DFT (PBEsol) gives bcc molybdenum a cell volume V of 30.71 Å³, a number of atoms in the cell of 2 and a volume per atom of 15.35 Å³.
r2SCAN+D3(BJ) gives triclinic Ag1 Br12 Ta2 (P-1) a cell volume V of 447.7 Å³ and a number of atoms in the cell of 15.
DFT (PBEsol) gives 4H-germanium a cell volume V (8 atoms) of 183.9 Å³.
DFT (PBE) gives tetragonal Ba1 Hf2 O6 Sr1 (P4/mmm) a cell volume V of 145.0 Å³ and a number of formula units Z of 1.
DFT (PBE) gives HfTiO4 (I41md) a cell volume V (24 atoms) of 278.9 Å³.
r2SCAN+rVV10 predicts that orthorhombic Cs2 S1 Se1 (Imm2) has a cell volume V of 354.9 Å³ and a number of formula units Z of 2.
DFT (r2SCAN) gives tetragonal C1 Cu1 O5 Sr2 (I-42m) a cell volume V of 458.6 Å³ and a number of formula units Z of 4.
PET-OMat-S+D3(BJ) (machine-learned potential) predicts that trigonal Al3 As5 Ga3 P1 (P3m1) has a cell volume V (Z = 1) of 268.7 Å³ and a volume per atom of 22.40 Å³.
CHGNet 0.3.0 (machine-learned potential) predicts that cubic Ga4 P1 Sb3 (P-43m) has a cell volume V of 216.2 Å³ and a number of formula units Z of 1.
hybrid DFT (HSE06) gives Ti2Nb3Cu5 (P4/mmm) a cell volume V of 146.3 Å³ and a number of atoms in the cell of 10.
r2SCAN+rVV10 gives tetragonal Al2 Mo1 (I4/mmm) a cell volume V of 90.60 Å³, a number of atoms in the cell of 6 and a volume per atom of 15.10 Å³.
DFT (PBE) predicts that alpha-ThSi2-type lanthanum disilicide (I4_1/amd) has a cell volume V (Z = 4) of 260.9 Å³.